First-principles data

Cs4K3BaCl8 (space group R-3m, #166) / r2SCAN+rVV10 / magnitude of CQ(Ba) 22.0 MHz / highest-frequency Ba NQR line 11.0 MHz
Ba2PrRuO6 (space group C2/m, #12) / r²SCAN / magnitude of CQ(Ru) 2.99 MHz / highest-frequency Ru NQR line 0.884 MHz
TbHS (space group P-6m2, #187) / r²SCAN / magnitude of CQ(S) 2.62 MHz / highest-frequency S NQR line 1.31 MHz
Y(SeO3)Br (space group Pnma, #62) / r²SCAN / magnitude of CQ(Br) 84.9 MHz / highest-frequency Br NQR line 43.2 MHz
Ba2Sr2Bi2Se (space group I4/mmm, #139) / r2SCAN+rVV10 / magnitude of CQ(Sr) 81.3 MHz / highest-frequency Sr NQR line 13.5 MHz / Vzz at the Bi nucleus -24.8 ×10²¹ V/m² / bismuth electric field gradient (EFG) asymmetry parameter 0.00 / magnitude of CQ(Bi) 253 MHz / highest-frequency Bi NQR line 42.2 MHz
Hf2Mn3Al (space group P63/mmc) / r²SCAN / magnitude of CQ(Mn) 25.1 MHz / highest-frequency Mn NQR line 7.43 MHz / Vzz at the Al nucleus -1.07 ×10²¹ V/m² / aluminum electric field gradient (EFG) asymmetry parameter 0.10 / magnitude of CQ(Al) 3.80 MHz / highest-frequency Al NQR line 1.14 MHz
SrGa3Al (space group I4mm) / r²SCAN / magnitude of CQ(Al) 2.94 MHz / highest-frequency Al NQR line 0.883 MHz
C7H14ClNO2 (space group P2_1/m, #11) / r2SCAN+rVV10 / magnitude of CQ(Cl) 7.56 MHz / highest-frequency Cl NQR line 4.07 MHz
BaMgSn (space group P4/nmm, #129) / r²SCAN / magnitude of CQ(Mg) 0.900 MHz / highest-frequency Mg NQR line 0.270 MHz / Vzz at the Sn nucleus 3.42 ×10²¹ V/m² / tin electric field gradient (EFG) asymmetry parameter 0.00
Hf5Ga3B (space group P6_3/mcm, #193) / r²SCAN / magnitude of CQ(B) 0.774 MHz / highest-frequency B NQR line 0.387 MHz
Ba3Ru4Ga4 (space group I-43m, #217) / r²SCAN / magnitude of CQ(Ru) 86.4 MHz / highest-frequency Ru NQR line 25.9 MHz / Vzz at the Ga nucleus -10.8 ×10²¹ V/m² / gallium electric field gradient (EFG) asymmetry parameter 0.00 / magnitude of CQ(Ga) 44.7 MHz / highest-frequency Ga NQR line 22.4 MHz
BaSc2(P2O7)2 (space group P-1, #2) / r²SCAN / magnitude of CQ(Sc) 4.70 MHz / highest-frequency Sc NQR line 0.955 MHz